First-principles data

Compound  Space group  Theory  Electrons per atom (filled shells, Sn 5s)  Band centre from the Fermi level (filled shells, Sn 5s) [eV]  Electrons per atom (filled shells, Sn 5p)  Band centre from the Fermi level (filled shells, Sn 5p) [eV]  Electrons per atom (filled shells, C 2p)  Band centre from the Fermi level (filled shells, C 2p) [eV]
Mo<sub>4</sub>GaSnC<sub>2</sub>  P-6m2  r²SCAN  1.3  -8.10  2.6  -4.19  3.1  -5.61